Q: What does r²SCAN+rVV10 give for Al5BiP4 (#33)?
A: The total magnetic moment per formula unit is 0.00 μB.

Task: estimate the PBEsol result for Pd3Ni5 (#65) (remark: another spin order may be lower).
Answer: total magnetic moment per formula unit 4.37 μB

Q: What does r2SCAN give for BaSrDySbO6 (#216) (remark: 4f moments left out)?
A: The total magnetic moment per formula unit is 0.00 μB.

Task: estimate the BLYP result for rock-salt EuSe (#225).
Answer: total magnetic moment per formula unit 7.0 μB

Q: What does PBEsol give for SrEuIr4Ge4 (Cmmm) (remark: another spin order may be lower)?
A: The total magnetic moment per formula unit is 6.88 μB.

Task: estimate the PBEsol result for Sr2NiO4 (#139) (remark: other calculations of this phase find no net moment).
Answer: total magnetic moment per formula unit 0.68 μB

Task: estimate the HSE06 result for NaBi4ReO10 (#2).
Answer: total magnetic moment per formula unit 0.00 μB

Task: estimate the r²SCAN+rVV10 result for La2CdIn5 (#123).
Answer: total magnetic moment per formula unit 0.00 μB

Q: What does r2SCAN give for Ta14Ni35Pd6Cu (#6)?
A: The total magnetic moment per formula unit is 0.00 μB.

Q: What does HSE06+D3 give for (C4H4N2)(As4O6)2 (#12)?
A: The total magnetic moment per formula unit is 0.00 μB.

Task: estimate the BEEF-vdW result for Co3Al2Si3O12 (Ia-3d) (remark: in its own antiferromagnetic order).
Answer: total magnetic moment per formula unit 0.00 μB

Task: estimate the r2SCAN result for Ti3Co4Al (P4/mmm).
Answer: total magnetic moment per formula unit 3.0 μB

Q: What does r2SCAN give for Ni4GeSi7 (P-43m)?
A: The total magnetic moment per formula unit is 0.00 μB.

Q: What does LDA give for Ru2CoNi (#187) (remark: another spin order may be lower)?
A: The total magnetic moment per formula unit is 0.69 μB.

Q: What does r²SCAN+rVV10 give for AgHgGaSe3 (#5)?
A: The total magnetic moment per formula unit is 0.00 μB.

Task: estimate the AM05 result for Co3NiMn4 (#229).
Answer: total magnetic moment per formula unit 17.04 μB